| compound | symmetry | functional | result |
|---|---|---|---|
| CsCl-type LaHg | Pm-3m, cubic | GGA-PBE | unit cell volume 60.56 Å³; number of formula units Z 1 |
| ReNiSn | F-43m, cubic | GGA-PBEsol | unit cell volume 200.0 Å³; number of formula units Z 4; volume per atom 16.67 Å³ |
| AuAg | Pmma, orthorhombic | r2SCAN+SOC | unit cell volume 69.20 Å³; number of atoms in the cell 4 |
| CaLaAlSi | Amm2, orthorhombic | r2SCAN meta-GGA | unit cell volume 215.2 Å³; number of atoms in the cell 8; volume per atom 26.90 Å³ |
| In2SnSe3 | P2_1/m, monoclinic | SCAN+rVV10 | unit cell volume 317.5 Å³; number of atoms in the cell 12; volume per atom 26.46 Å³ |
| Be2Zr | Cmmm, orthorhombic | PET-OMAD-S (machine-learned potential) | unit cell volume (Z = 2) 80.10 Å³ |
| MoOBr3 (molybdenum oxytribromide) | P4_2nm, tetragonal | r2SCAN+rVV10 | unit cell volume 506.8 Å³; number of atoms in the cell 20 |
| Ir5Rh | P4/mmm, tetragonal | r2SCAN meta-GGA | unit cell volume (Z = 1) 84.75 Å³; volume per atom 14.12 Å³ |
| Pd3AuZn4 | P4/mmm, tetragonal | r2SCAN+SOC | unit cell volume (8 atoms) 114.8 Å³; volume per atom 14.34 Å³ |
| Cs2Li2SnO4 | P-1, triclinic | r2SCAN meta-GGA | unit cell volume 325.3 Å³; number of atoms in the cell 18; volume per atom 18.07 Å³ |
| K2LiIrCl6 | I4/m, tetragonal | HSE12s | unit cell volume 471.4 Å³; number of formula units Z 2 |
| Ba3ScPu2O9 | P-3m1, trigonal | r2SCAN meta-GGA | unit cell volume 236.2 Å³; number of formula units Z 1 |